rhombohedral K6CdF12 [No. 148] by r2SCAN meta-GGA -> net magnetization 0.13 T, P(EF) -100 %
monoclinic Tl3Bi2CrTe6 [No. 12] by r2SCAN+rVV10 -> net magnetization 0.090 T, P(EF) 50 %
monoclinic U2Pu3O10 [No. 12] by r2SCAN+U -> net magnetization 0.93 T
cubic ordered Ta0.5Nb0.5Fe [No. 225] by r2SCAN meta-GGA -> net magnetization 0.41 T, P(EF) 62 %